Compound & Symmetry & Case & Functional & Result \\
\hline
ZrSi2-type Ge2Hf & - & T = 300 K & r²SCAN & 100 × F_cubic/F_harmonic at classical thermal displacements 15; % of heat-carrying phonon scattering from 4ph processes 8; coherence contribution to lattice thermal conductivity in percent 1 \\
monoclinic GdLu3S6 & P21/m & T = 600 K & r²SCAN & 100 × F_cubic/F_harmonic at classical thermal displacements 23; % of heat-carrying phonon scattering from 4ph processes 10; coherence contribution to lattice thermal conductivity in percent 15 \\
Ca2TiSn2O8 & C2/m & at 600 K & r²SCAN & 100 × F_cubic/F_harmonic at classical thermal displacements 22; % of heat-carrying phonon scattering from 4ph processes 9; coherence contribution to lattice thermal conductivity in percent 17 \\
C54 Al2Ru & - & T = 600 K & r²SCAN & 100 × F_cubic/F_harmonic at classical thermal displacements 16; % of heat-carrying phonon scattering from 4ph processes 7; coherence contribution to lattice thermal conductivity in percent 4 \\
orthorhombic FeNd3O6 & Cmc21 & T = 300 K & r2SCAN+U & 100 × F_cubic/F_harmonic at classical thermal displacements 17; % of heat-carrying phonon scattering from 4ph processes 5; coherence contribution to lattice thermal conductivity in percent 8 \\
double perovskite Ba2MgO6Te & - & T = 600 K & r²SCAN & 100 × F_cubic/F_harmonic at classical thermal displacements 21; % of heat-carrying phonon scattering from 4ph processes 11; coherence contribution to lattice thermal conductivity in percent 9 \\
monoclinic AuInS & P21/c & T = 600 K & r²SCAN & 100 × F_cubic/F_harmonic at classical thermal displacements 28; % of heat-carrying phonon scattering from 4ph processes 17; coherence contribution to lattice thermal conductivity in percent 3 \\
TlAgUSe3 & Cmcm & at 300 K & r2SCAN+rVV10 & 100 × F_cubic/F_harmonic at classical thermal displacements 24; % of heat-carrying phonon scattering from 4ph processes 27; coherence contribution to lattice thermal conductivity in percent 13 \\
tetragonal Ga2SiTe & I-42d & T = 600 K & r2SCAN+rVV10 & 100 × F_cubic/F_harmonic at classical thermal displacements 25; % of heat-carrying phonon scattering from 4ph processes 18; coherence contribution to lattice thermal conductivity in percent 2 \\
cubic FeSiW & F-43m & T = 300 K & r²SCAN & 100 × F_cubic/F_harmonic at classical thermal displacements 9; % of heat-carrying phonon scattering from 4ph processes 1; coherence contribution to lattice thermal conductivity in percent 0.00 \\
tetragonal Cl10K4ORu2 & I4/mmm & T = 300 K & r2SCAN+rVV10 & 100 × F_cubic/F_harmonic at classical thermal displacements 17; % of heat-carrying phonon scattering from 4ph processes 18; coherence contribution to lattice thermal conductivity in percent 28 \\
triclinic BrGdO4W & P-1 & T = 300 K & r²SCAN & 100 × F_cubic/F_harmonic at classical thermal displacements 15 \\